First-principles data

## strontium magnesium arsenide Sr3Mg2As4 in C2/m
r2SCANh results
unit cell volume (Z = 2): 477.8 Å³

## lead bismuth telluride Pb2Bi2Te5 in P-3m1
LDA results
unit cell volume (9 atoms): 300.8 Å³
volume per atom: 33.42 Å³

## barium gallium germanide BaGaGe in P3m1
r2SCAN results
volume of the conventional unit cell: 83.55 Å³
number of atoms in the cell: 3
volume per atom: 27.85 Å³

## calcium beryllium nitride CaBe2N2 in P-3m1
HSE06 results
conventional cell volume: 45.20 Å³
number of formula units Z: 1

## RhSbAs in P21/c
r2SCAN results
unit cell volume: 237.0 Å³
number of atoms in the cell: 12

## Sr2SiSe4 in Pnma
r2SCAN+rVV10 results
unit-cell volume: 877.2 Å³
number of atoms in the cell: 28

## gold iridium sulfide AuIrS2 in R-3m
HSE06 results
volume of the conventional unit cell (hexagonal axes): 230.8 Å³
number of atoms in the cell: 12

## cubic HgCsCl3 in Pm-3m
r2SCAN results
unit cell volume (5 atoms): 151.5 Å³

## Y4SiSe3 in I4/mmm
MACE-MPA-0 (machine-learned potential) results
volume of the unit cell (Z = 2): 389.1 Å³

## Mo3NbS7Se in P3m1
GFN1-xTB (tight binding) results
remark: doubtful: it relaxed to a cell whose proportions differ from the given one's by over 8%
volume of the conventional unit cell (12 atoms): 210.6 Å³
volume per atom: 17.55 Å³

## calcium yttrium selenide CaYSe2 in Imma
r2SCAN results
cell volume V (32 atoms): 792.3 Å³

## AgBr in F-43m
r2SCAN results
volume of the unit cell: 243.6 Å³
number of formula units Z: 4

## Cu2InAuSn2 in P-4m2
HSE06 results
conventional cell volume (Z = 1): 122.2 Å³
volume per atom: 20.36 Å³

## ZrReCo intermetallic in Amm2
PBE results
cell volume (24 atoms): 377.3 Å³
volume per atom: 15.72 Å³

## zinc gallium aluminum oxide Zn3GaAlO6 in R3m
MACE-MPA-0 (machine-learned potential) results
cell volume V (hexagonal axes): 372.7 Å³
number of atoms in the cell: 33

## Al6TeO12 in R-3
HSE06 results
cell volume (hexagonal axes, Z = 3): 503.9 Å³

## Li3In2 intermetallic in R-3m
r2SCAN results
volume of the conventional unit cell (hexagonal axes, Z = 3): 282.4 Å³

## ZrTaNb4 intermetallic in C2/m
r2SCAN results
volume of the conventional unit cell: 225.1 Å³
number of atoms in the cell: 12
volume per atom: 18.76 Å³

## orthorhombic SnS in Pnma
PBEsol results
remark: doubtful: it relaxed to a cell whose proportions differ from the given one's by over 8%
volume of the unit cell: 187.8 Å³
number of atoms in the cell: 8

## rhombohedral TiBaO3
vdW-DF-cx results
cell volume (hexagonal axes, Z = 3): 192.2 Å³
volume per atom: 12.82 Å³

## chromium indium boride Cr2InB2 in Cmmm
PBEsol results
volume of the conventional unit cell (10 atoms): 105.6 Å³
volume per atom: 10.56 Å³

## Mn3Zn2Ge5 in Cmcm
r2SCAN results
unit-cell volume: 686.0 Å³
number of formula units Z: 4
volume per atom: 17.15 Å³

## Nb6AlSn intermetallic in Pm-3
PET-MAD-S 1.6 (machine-learned potential) results
volume of the unit cell (8 atoms): 145.5 Å³
volume per atom: 18.19 Å³

## PtBrCl3 in Cc
r2SCAN+rVV10 results
volume of the unit cell: 493.4 Å³
number of atoms in the cell: 20

## PbSnSe2 in P4mm
LDA results
unit cell volume: 102.6 Å³
number of atoms in the cell: 4
volume per atom: 25.65 Å³

## CsPbBr2Cl in Cmc21
HSE06 results
unit-cell volume (20 atoms): 764.3 Å³

## yttrium copper oxide YCuO3 in Pm-3m
r2SCAN results
unit-cell volume (Z = 1): 52.69 Å³

## Al5NAs2Sb2 in R3m
HSE06 results
volume of the unit cell (hexagonal axes): 679.8 Å³
number of atoms in the cell: 30

## ordered PtI1.25Br0.75 in P1
r2SCAN results
volume of the conventional unit cell: 394.6 Å³
number of atoms in the cell: 12
volume per atom: 32.89 Å³

## Au3In4Sn intermetallic in P4mm
optB88-vdW results
cell volume V (8 atoms): 189.5 Å³

## NdMo6O2S6 in R-3
r2SCAN results
unit cell volume (hexagonal axes): 774.9 Å³
number of formula units Z: 3

## Pb2SrO2I2 in C2/m
r2SCAN+rVV10 results
volume of the unit cell (14 atoms): 394.4 Å³